příbramite (copper antimony diselenide), point defect V(Se), site 4c at 0.12 0.25 0.32, in the growth that favours it most; r2SCAN+rVV10 with HSE06 band edges (remark: further charges may be stable); formation energy with the Fermi level at midgap: 1.70 eV
tetragonal LiGeBO4 [I-4], point defect Ge(Li), in the growth that favours it most; r2SCAN with HSE06 band edges (remark: further charges may be stable); formation energy with the Fermi level at midgap: 2.35 eV
Ge3TeSe2 [P3m1], Te on Ge's site, site 1b at 1/3 2/3 0.32, in the growth that favours it most; r2SCAN+rVV10 with HSE06 band edges (remark: further charges may be stable); formation energy with the Fermi level at midgap: 1.36 eV
rhombohedral Sr6ScAl(BO3)6 [R-3], point defect Mg(Sc), in the growth that favours it most; r2SCAN with HSE06 band edges (remark: further charges may be stable); formation energy with the Fermi level at midgap: -1.20 eV
trigonal SrZn2As2 [P-3m1], point defect Al(Zn), in the growth that favours it most; r2SCAN with HSE06 band edges; formation energy with the Fermi level at midgap: 0.23 eV
chalcopyrite BeSiN2 [I-42d], interstitial N, in the growth that favours it most; r2SCAN with HSE06 band edges (remark: further charges may be stable); formation energy with the Fermi level at midgap: 6.95 eV
Sr6TiO8 [Fm-3m], Sr vacancy, in the growth that favours it most; r2SCAN with HSE06 band edges; formation energy with the Fermi level at midgap: 0.34 eV
dolomite-type BaTi(BO3)2 [R-3], Be on B's site, in the growth that favours it most; r2SCAN with HSE06 band edges (remark: further charges may be stable; The perfect crystal gains by a distortion that a defect or a carrier set off in another calculation, so it is probably unstable at 0 K, and these numbers are for the undistorted form); formation energy with the Fermi level at midgap: 1.10 eV
PbFCl-type NdSF, point defect S(F), in the growth that favours it most; r2SCAN with HSE06 band edges (remark: further charges may be stable); formation energy with the Fermi level at midgap: 1.78 eV
Ag2MgGeS4 [I-4], Mg vacancy, in the growth that favours it most; r2SCAN with HSE06 band edges (remark: further charges may be stable); formation energy with the Fermi level at midgap: 1.07 eV
orthorhombic antimony(III) selenide [Pnma], point defect O(Se), site 4c at 0.24 0.25 0.23, in the growth that favours it most; r2SCAN+rVV10 with HSE06 band edges (remark: The perfect crystal gains by a distortion that a defect or a carrier set off in another calculation, so it is probably unstable at 0 K, and these numbers are for the undistorted form); formation energy with the Fermi level at midgap: 0.43 eV
massicot (lead monoxide), point defect Cl(O), in the growth that favours it most; r2SCAN+rVV10 with HSE06 band edges; formation energy with the Fermi level at midgap: 1.02 eV
triclinic AgZn3InS5 [P1], point defect V(Ag), site 1a at 0 0 0, in the growth that favours it most; r2SCAN with HSE06 band edges (remark: further charges may be stable); formation energy with the Fermi level at midgap: 0.38 eV
orthorhombic LiCl·H2O [Cmcm], point defect Cl(i), in the growth that favours it most; r2SCAN with HSE06 band edges; formation energy with the Fermi level at midgap: 2.47 eV
orthorhombic Ba2MgBi2 [Cmc21], point defect V(Mg), in the growth that favours it most; r2SCAN+rVV10 with HSE06 band edges (remark: further charges may be stable); formation energy with the Fermi level at midgap: 1.06 eV
orthorhombic Sr2BN2F [Pnma], point defect Li(Sr), site 4c at 0.18 0.25 0.52, in the growth that favours it most; r2SCAN with HSE06 band edges (remark: further charges may be stable); formation energy with the Fermi level at midgap: 1.87 eV
kotoite (trimagnesium diborate), point defect O(i), in the growth that favours it most; r2SCAN with HSE06 band edges; formation energy with the Fermi level at midgap: 2.98 eV
Rb2Mg5As4 [Cmcm], V on Mg's site, site 8f at 0 0.36 0.61, in the growth that favours it most; r2SCAN+rVV10 with HSE06 band edges; formation energy with the Fermi level at midgap: 1.17 eV
orthorhombic NdPS [Pnma], point defect Cl(S), site 4c at 0.48 0.25 0.69, in the growth that favours it most; r2SCAN with HSE06 band edges; formation energy with the Fermi level at midgap: -0.34 eV
tetragonal silver orthosilicate [P42/n], point defect Si(i), in equilibrium with the phases into which the crystal would decompose; r2SCAN with HSE06 band edges (remark: further charges may be stable); formation energy with the Fermi level at midgap: 7.11 eV
9R perovskite barium metasilicate, point defect Co(Si), site 6c at 0 0 0.38, in the growth that favours it most; r2SCAN with HSE06 band edges (remark: Its formation energy is below zero at every Fermi level, so either the crystal takes up this defect in bulk, or a competing phase that would limit it isn't listed); formation energy with the Fermi level at midgap: -2.44 eV
orthorhombic copper cadmium germanium selenide, point defect Al(Ge), in the growth that favours it most; r2SCAN with HSE06 band edges; formation energy with the Fermi level at midgap: 0.43 eV
monoclinic Hf3O3N2 [Cm], point defect C(N), site 2a at 0.62 0 0.69, in the growth that favours it most; r2SCAN with HSE06 band edges (remark: further charges may be stable); formation energy with the Fermi level at midgap: 2.23 eV
cubic barium difluoride [Fm-3m], point defect Nd(Ba), in the growth that favours it most; r2SCAN with HSE06 band edges (remark: further charges may be stable); formation energy with the Fermi level at midgap: -2.85 eV
antifluorite disodium sulfide, point defect O(S), in the growth that favours it most; r2SCAN with HSE06 band edges; formation energy with the Fermi level at midgap: 0.62 eV
monoclinic diamminemagnesium chloride [C2/m], point defect Li(Mg), in equilibrium with the phases into which the crystal would decompose; r2SCAN+rVV10 with HSE06 band edges (remark: The perfect crystal gains by a distortion that a defect or a carrier set off in another calculation, so it is probably unstable at 0 K, and these numbers are for the undistorted form); formation energy with the Fermi level at midgap: 1.28 eV
monoclinic Mg6SeS5 [C2/m], point defect Li(Mg), site 4i at 0.26 0 0.75, in the growth that favours it most; r2SCAN with HSE06 band edges (remark: further charges may be stable); formation energy with the Fermi level at midgap: -0.20 eV
triclinic C6H3N2SBr [P-1], point defect V(Br), in equilibrium with the phases into which the crystal would decompose; r2SCAN+rVV10 with HSE06 band edges (remark: further charges may be stable); formation energy with the Fermi level at midgap: 2.38 eV
ZnIn2Se2S2 [P1], Sn on In's site, site 1a at 0.5 0.49 0.0, in the growth that favours it most; r2SCAN+rVV10 with HSE06 band edges (remark: further charges may be stable); formation energy with the Fermi level at midgap: 0.34 eV
chalcopyrite MgSnSb2, point defect Li(Mg), in the growth that favours it most; r2SCAN+rVV10 with HSE06 band edges; formation energy with the Fermi level at midgap: 0.68 eV
monoclinic AgCuGeSe3 [Cc], point defect Ag(Cu), in the growth that favours it most; r2SCAN with HSE06 band edges; formation energy with the Fermi level at midgap: 0.13 eV
orthorhombic BaYAgSe3 [Cmcm], point defect Tb(Y), in the growth that favours it most; r2SCAN+rVV10 with HSE06 band edges; formation energy with the Fermi level at midgap: 0.05 eV